r²SCAN+rVV10 gives rhombohedral CdSnI6 in R3 a volume of the unit cell (hexagonal axes, Z = 3) of 928.1 Å³. DFT (r2SCAN) predicts that tetragonal ThFe2Si2 in I4/mmm has a cell volume V (Z = 2) of 164.4 Å³ and a volume per atom of 16.44 Å³. revTPSS predicts that orthorhombic Cs2CrO4 in Pnma has a volume of the conventional unit cell (28 atoms) of 610.4 Å³. DFT (r2SCAN) gives orthorhombic BaIr2O5 in Imma a volume of the unit cell (Z = 4) of 432.3 Å³ and a volume per atom of 13.51 Å³. DFT (r2SCAN) gives RuAl2Si in Cmcm a unit cell volume of 232.2 Å³ and a number of formula units Z of 4. hybrid DFT (HSE06) predicts that tetragonal Sr5SSe4 in I4/mmm has a unit cell volume of 603.3 Å³, a number of atoms in the cell of 20 and a volume per atom of 30.17 Å³. rev-vdW-DF2 predicts that orthorhombic PbSiCSn in Pmm2 has a conventional cell volume of 90.90 Å³, a number of formula units Z of 1 and a volume per atom of 22.72 Å³. r²SCAN+U gives cubic Mg24Ni7FeO32 in Pm-3m a unit cell volume (Z = 1) of 592.6 Å³. r²SCAN+rVV10 predicts that orthorhombic BaYAgTe3 in Cmcm has a conventional cell volume of 772.6 Å³ and a number of formula units Z of 4. r²SCAN+rVV10 gives triclinic C19H15BrN2O in P-1 a unit cell volume (76 atoms) of 764.6 Å³. DFT (r2SCAN) predicts that ThPtSn in Pnma has a unit cell volume (Z = 4) of 281.0 Å³. DFT (r2SCAN) gives rhombohedral NbMo4 in R-3m a unit cell volume (hexagonal axes, 15 atoms) of 240.6 Å³ and a volume per atom of 16.04 Å³. DFT (r2SCAN) gives orthorhombic Mg2Au in Pnma a volume of the unit cell (Z = 4) of 227.9 Å³ and a volume per atom of 18.99 Å³. DFT (PBEsol) predicts that rhombohedral SrTiO3 in R3m has a unit cell volume (hexagonal axes) of 178.0 Å³ and a number of formula units Z of 3. hybrid DFT (HSE06) gives hexagonal Ti2ZrC in P63/mmc a cell volume V of 123.6 Å³ and a number of formula units Z of 2. DFT (r2SCAN) gives orthorhombic Ca3Au4Ga7 in Immm a volume of the unit cell of 546.0 Å³, a number of formula units Z of 2 and a volume per atom of 19.50 Å³.